Calculated properties

intermetallic MgPd3Cu2 (space group P-3m1)
functional: r2SCAN
unit cell volume (6 atoms): 83.21 Å³